Calculations on Hf2ON (R-3m, No. 166) with optB86b-vdW yield a mass per unit volume of 13.76 g cm⁻³, a formation energy with respect to competing phases of 268 meV atom⁻¹ and an electronic density of states at the Fermi level N(E_F) of 0.43 per eV per atom.
With DFT-r2SCAN, we obtain for the 119Sn Mössbauer effect in Sn3FeY3 (C2/m, No. 12) a mean isomer shift δ with respect to CaSnO3 or SnO2 of 1.80 mm/s.
Calculations on NiV (P4/mmm, No. 123) with DFT-PBEsol yield a lowest zone-centre optic mode frequency (negative when imaginary) of 205.6 1/cm.
Calculations on the (N_O + Al_Si) complex in zirconium orthosilicate (I4_1/amd, No. 141) with DFT-r2SCAN yield a (−/2−) charge transition level above the VBM of 2.31 eV.
Calculations on MnWNb6 (I4/mmm, No. 139) with DFT-r2SCAN yield an average Bader charge of Nb of 0.21 e, an average Bader charge of W of -1.00 e and an average Bader charge of Mn of -0.24 e.
With r²SCAN+U, we obtain for ferric arsenate (I4_1md, No. 109) a bulk modulus B of 207 GPa.
Calculations on GaMn (I4/mmm, No. 139) with DFT-r2SCAN yield an ε″ (interband, 0.5 eV) of 49, an ε″ (interband, 0.75 eV) of 28, an ε″ (interband, 1 eV) of 27, an ε″ (interband, 1.25 eV) of 21, an ε″ (interband, 1.5 eV) of 21 and an ε″ (interband, 2 eV) of 23.
Calculations on C18H16N6 (P21/c) with DFT-HSE06 yield a computed minimum direct band gap of 4.15 eV and a computed band gap with SOC of 4.05 eV.
Calculations on FrHgCmSe3 (Cmcm, No. 63) with r²SCAN+rVV10 yield a m_e* along c of 0.23 m₀, an electron m* (∥ a) of 0.24 m₀ and an effective electron mass in the b direction of 0.40 m₀.
With r²SCAN+rVV10, we obtain for CsSmZnTe3 (Cmcm) an electron m* (∥ a) of 0.23 m₀, a m_e* along c of 1.2 m₀ and an effective electron mass in the b direction of 3.4 m₀.
With DFT-r2SCAN, we obtain for Rh2Ru2Ni (C2/c, No. 15) a PDOS(E_F) of nickel 3d orbitals per eV per atom of Ni of 1.31, a PDOS(E_F) of ruthenium 4d orbitals per eV per atom of Ru of 1.05 and a PDOS(E_F) of rhodium 4d orbitals per eV per atom of Rh of 0.98.
Calculations on VTbB4 (Pbam, No. 55) with DFT-r2SCAN (remark: metallic, and in good metals electrons carry most of the heat) yield an electronic contribution to the thermal conductivity (WF law, PBEsol, 300 K) of 17 W m⁻¹ K⁻¹, a ratio of bulk modulus to shear modulus of 1.06, a longitudinal sound velocity of 8.36 km s⁻¹, a transverse speed of sound of 5.40 km s⁻¹, an average sound velocity of 5.93 km s⁻¹, a T_Debye of 817 K and a minimum lattice contribution to the thermal conductivity of 2.3 W m⁻¹ K⁻¹.
Calculations on Dy2Te4O11 (C2/c, No. 15) with DFT-r2SCAN yield a stiffness matrix element C11 of 167 GPa, a stiffness matrix element C12 of 36.1 GPa, a stiffness matrix element C13 of 44.2 GPa, a stiffness matrix element C22 of 128 GPa, a stiffness matrix element C23 of 44.4 GPa and a stiffness matrix element C33 of 80.5 GPa.
Calculations on thulium(III) telluride (Fddd, No. 70) with DFT-r2SCAN yield a G-modulus of 25 GPa and a Young's modulus of 60 GPa.
Calculations on CoZnLa2O6 (R-3, No. 148) with r²SCAN+U yield an rms thermal displacement of O atoms parallel to c at 298 K of 0.099 angstrom and a square root of the mean-square displacement (MSD) of O along an axis normal to c at 298 K of 0.089 angstrom.
Calculations on ZnAlPSe (R3m) with r²SCAN+rVV10 yield an enthalpy of formation of -0.77 eV per atom.
Calculations on the (10-10) AuIr2La3Mg3 surface (P-62m, No. 189) (d_slab = 13.1 Å) with DFT-r2SCAN yield a surface energy γ of 0.90 J/m^2.
Calculations on Mg2AgAu5 (I4/mmm) with DFT-r2SCAN yield a real part ε_1 of the complex permittivity for 633 nm light of -12 and an imaginary part of the relative permittivity at 633 nm of 7.0.
Calculations on the V(110)–InSe monolayer interface with r²SCAN+rVV10 with HSE06 band edges (remark: the sheet didn't stay whole; this method failed a lab check: a barrier's change between two contacts, against spectra) yield a barrier height Φ_Bn of 0.832 eV and a barrier height Φ_Bp of 1.58 eV.
With r²SCAN with HSE06 band edges, we obtain for a Ti3Cu4/ZnTe(001) Schottky junction (remark: this method failed its lab check) a barrier height Φ_Bn of 0.92 eV and a barrier height Φ_Bp of 1.04 eV.
With r²SCAN+rVV10, we obtain for CdZnTeSe (I212121) a largest phonon frequency in the Brillouin zone of 218 1/cm, a highest long-wavelength LO phonon frequency ω_LO of 218 1/cm, a phonon band centre of 126 1/cm, an equivalent Debye temperature for the first phonon frequency moment of 241 K, a largest gap in the phonon spectrum of 0 1/cm and a zero-point vibrational energy of 23.4 meV atom⁻¹.
Calculations on Ir3CaSi2 (P6/mmm, No. 191) with DFT-r2SCAN yield an atomic volume of 16.3 Å3/atom.
With DFT-r2SCAN, we obtain for TiLaSbO6 (P312, No. 149) an average atomic basin volume of lanthanum from Bader analysis of 19.3 Å^3, an average atomic basin volume of titanium from Bader analysis of 6.8 Å^3, an average atomic basin volume of antimony from Bader analysis of 8.9 Å^3 and an average atomic basin volume of oxygen from Bader analysis of 14.6 Å^3.
With r²SCAN+rVV10, we obtain for La2Ge2Bi (Cmmm, No. 65) an ε″ (interband, 3 eV) of 16 and an ε″ (interband, 5 eV) of 8.3.